[DFT (r2SCAN)] tetragonal Mg-Nb-Pd compound Mg3NbPd12 in #123: Nb 4d PDOS per atom integrated over occupied states = 3.9, centroid of the occupied Nb 4d PDOS (EF = 0) = -3.21 eV, Pd 4d PDOS per atom integrated over occupied states = 9.4, centroid of the occupied Pd 4d PDOS (EF = 0) = -2.72 eV
[DFT (r2SCAN)] tetragonal Tb-Pd-In compound Tb2Pd2In in #127: In 5p PDOS per atom integrated over occupied states = 2.3, centroid of the occupied In 5p PDOS (EF = 0) = -2.17 eV
[r2SCAN+U] monoclinic Ba2CaCuMn2F14 in #15: Ba 5p PDOS per atom integrated over occupied states = 6.0, centre of gravity of the occupied Ba 5p states with respect to the top of the valence band = -10.47 eV, Cu 3d PDOS per atom integrated over occupied states = 9.1, centre of gravity of the occupied Cu 3d states with respect to the top of the valence band = -3.18 eV, Mn 3d PDOS per atom integrated over occupied states = 4.8, centre of gravity of the occupied Mn 3d states with respect to the top of the valence band = -3.69 eV
[r2SCAN+rVV10] orthorhombic PbO (lead oxide) in #62: Pb 6s PDOS per atom integrated over occupied states = 1.7, centre of gravity of the occupied Pb 6s states with respect to the top of the valence band = -5.99 eV, Pb 6p PDOS per atom integrated over occupied states = 1.2, centre of gravity of the occupied Pb 6p states with respect to the top of the valence band = -2.64 eV, O 2p PDOS per atom integrated over occupied states = 4.9, centre of gravity of the occupied O 2p states with respect to the top of the valence band = -2.28 eV